Computed values

VASP (PBEsol with hybrid band edges) gives AlAs doped to 10^19.35 cm⁻³ with zinc, grown at 500 °C in 10^−1 bar of hydrogen with the anion chemical potential a fraction 0.6 of the way from the anion-poor to the anion-rich limit, and subsequently annealed at 400 °C a log10 of the free hole concentration p in cm⁻³ of 16.39, a compensating charge density (log10 of the value in cm⁻³) of 18.89 and a supersaturation expressed as a chemical potential difference of 0.176 eV. HSE (25% exact exchange in Si, 33% in Ge) defect energies with mass action gives Si, doped with 10^17.3 cm⁻³ Ga, grown at 800 °C a log10 of the free hole concentration p in cm⁻³ of 17.24. VASP (PBEsol with hybrid band edges) gives Cd-doped GaSe (10^17 cm⁻³) grown at 750 °C with an anion share of 1 a log10 of the free hole concentration p in cm⁻³ of 16.22, a compensating charge density (log10 of the value in cm⁻³) of 16.28, a log₁₀ of the solute saturation concentration in cm⁻³ of 17.33 and a supersaturation expressed as a chemical potential difference of -0.131 eV. VASP (PBEsol) gives CuInSe2:Zn ([Zn] = 10^20.7 cm⁻³, growth temperature 650 °C, anion share 1, Cu share 1) a log10 of the free hole concentration p in cm⁻³ of 20.89, an acceptor level above the valence band maximum of 0.0386 eV, a compensating charge density (log10 of the value in cm⁻³) of 20.08 and a supersaturation expressed as a chemical potential difference of -0.182 eV. VASP (PBEsol with hybrid band edges) predicts that Na-doped SnSe (10^19.36 cm⁻³) grown at 500 °C with an anion share of 1 has a log10 of the free hole concentration p in cm⁻³ of 19.41, a compensating charge density (log10 of the value in cm⁻³) of 14.41 and a supersaturation expressed as a chemical potential difference of -0.233 eV. VASP (PBEsol) gives GaAs-based alloy (GaP fraction: 10%, dopant: Be, doping level: 10^15.4/cm³, growth temp.: 800 °C, anion share: 0.55) a log10 of the free hole concentration p in cm⁻³ of 15.99, a compensating charge density (log10 of the value in cm⁻³) of 13.46 and a supersaturation expressed as a chemical potential difference of -1.59 eV. Our DFT code (r2SCAN) gives P-doped WS2 (10^17 cm⁻³) grown at 900 °C with an anion share of 0 a log10 of the free hole concentration p in cm⁻³ of 16.78, an acceptor level above the valence band maximum of 0.113 eV and a supersaturation expressed as a chemical potential difference of -0.417 eV. VASP (PBEsol) predicts that ZnTe, doped with 10^17 cm⁻³ Cu, grown at 400 °C with anion share 1 has a log10 of the free hole concentration p in cm⁻³ of 17.57, an acceptor level above the valence band maximum of 0.0622 eV and a supersaturation expressed as a chemical potential difference of -0.685 eV. HSE (33% exact exchange) defect energies in mass action predicts that P-doped ZnTe (10^20.3 cm⁻³) grown at 1000 °C with an anion share of 0.5 has a log10 of the free hole concentration p in cm⁻³ of 20.27 and a compensating charge density (log10 of the value in cm⁻³) of 18.87. VASP (PBEsol) gives Be-doped BP (10^19 cm⁻³) grown at 1100 °C with an anion share of 0.2 a log10 of the free hole concentration p in cm⁻³ of 18.87, an acceptor level above the valence band maximum of 0.0710 eV and a supersaturation expressed as a chemical potential difference of -0.327 eV. Our DFT code (r2SCAN) predicts that WS2-based alloy (MoS2 fraction: 20%, dopant: Nb, doping level: 10^20.6/cm³, growth temp.: 1000 °C, anion share: 0.8) has a log10 of the free hole concentration p in cm⁻³ of 20.60 and a supersaturation expressed as a chemical potential difference of -0.153 eV. HSE (33% exact exchange) defect energies with PBEsol corrections in mass action predicts that Zn-doped GaAs (10^18.65 cm⁻³) grown at 900 °C with an anion share of 0.5 has a log10 of the free hole concentration p in cm⁻³ of 18.65. VASP (PBEsol with hybrid band edges) predicts that ZnTe, doped with 10^19.7 cm⁻³ As, grown at 1000 °C with anion share 0.9 and 10^0 bar of hydrogen, annealed at 700 °C has a log10 of the free hole concentration p in cm⁻³ of 18.98, a compensating charge density (log10 of the value in cm⁻³) of 19.31 and a supersaturation expressed as a chemical potential difference of 0.320 eV. Our DFT code (r2SCAN) gives Nb-doped WSe2 (10^20.6 cm⁻³) grown at 1100 °C with an anion share of 0.6 a log10 of the free hole concentration p in cm⁻³ of 20.60, an acceptor level above the valence band maximum of 0.0823 eV and a supersaturation expressed as a chemical potential difference of -0.328 eV. VASP (PBEsol) gives Zn-doped GaP (10^17.1 cm⁻³) grown at 620 °C with an anion share of 0.55 a log10 of the free hole concentration p in cm⁻³ of 17.07, an acceptor level above the valence band maximum of 0.0404 eV and a supersaturation expressed as a chemical potential difference of -0.989 eV. VASP (PBEsol) gives GaP with 30% GaAs, doped with 10^19 cm⁻³ Zn, grown at 1000 °C with anion share 0.8 a log10 of the free hole concentration p in cm⁻³ of 19.00, a log₁₀ of the solute saturation concentration in cm⁻³ of 20.48 and a supersaturation expressed as a chemical potential difference of -0.722 eV. VASP (PBEsol with hybrid band edges) gives AlSb, doped with 10^19 cm⁻³ Ge, grown at 900 °C with anion share 0 a log10 of the free hole concentration p in cm⁻³ of 18.96, a log₁₀ of the solute saturation concentration in cm⁻³ of 20.16 and a supersaturation expressed as a chemical potential difference of -0.356 eV. VASP (PBEsol with hybrid band edges) gives Be-doped GaAs (10^17.05 cm⁻³) grown at 800 °C with an anion share of 0.7 a log10 of the free hole concentration p in cm⁻³ of 17.02, an acceptor level above the valence band maximum of 0.0202 eV, a log₁₀ of the solute saturation concentration in cm⁻³ of 20.27 and a supersaturation expressed as a chemical potential difference of -1.36 eV. HSE with exchange set by host (25% Si, 33% Ge) predicts that silicon (dopant: boron, concentration: 10^20.2 atoms/cm³, growth temperature: 1100 °C) has a log10 of the free hole concentration p in cm⁻³ of 20.20, an acceptor level above the valence band maximum of 0.0283 eV and a supersaturation expressed as a chemical potential difference of 0.381 eV. Our DFT code (r2SCAN) predicts that Mg-doped InSe (10^16.9 cm⁻³) grown at 550 °C with an anion share of 1 has a log10 of the free hole concentration p in cm⁻³ of 16.83, a log₁₀ of the solute saturation concentration in cm⁻³ of 14.42 and a supersaturation expressed as a chemical potential difference of 0.412 eV. VASP (PBEsol with hybrid band edges) predicts that germanium (dopant: gallium, concentration: 10^19.63 atoms/cm³, growth temperature: 850 °C) has a log10 of the free hole concentration p in cm⁻³ of 19.63, an acceptor level above the valence band maximum of 0.00817 eV and a supersaturation expressed as a chemical potential difference of -0.610 eV. VASP (PBEsol with hybrid band edges) gives GaAs-based alloy (GaP fraction: 20%, dopant: Be, doping level: 10^16.7/cm³, growth temp.: 1000 °C, anion share: 0.4) a log10 of the free hole concentration p in cm⁻³ of 16.69 and a supersaturation expressed as a chemical potential difference of -1.50 eV. Our DFT code (r2SCAN) gives Cu-doped ZnTe (10^16.7 cm⁻³) grown at 420 °C with an anion share of 0.6 a log10 of the free hole concentration p in cm⁻³ of 16.72, an acceptor level above the valence band maximum of 0.0873 eV, a log₁₀ of the solute saturation concentration in cm⁻³ of 19.22 and a supersaturation expressed as a chemical potential difference of -0.618 eV. VASP (PBEsol) gives Si-doped AlSb (10^18.5 cm⁻³) grown at 900 °C with an anion share of 0 a log10 of the free hole concentration p in cm⁻³ of 18.50, a log₁₀ of the solute saturation concentration in cm⁻³ of 19.93 and a supersaturation expressed as a chemical potential difference of -0.488 eV.